{"formula": "TlGd9O14", "sg": "R3m", "xc": "r2SCAN", "net magnetic moment [μB/formula unit]": 0.00}
{"formula": "CaHfSiO5", "sg": "C2/c", "xc": "r2SCAN", "net magnetic moment [μB/formula unit]": 0.00}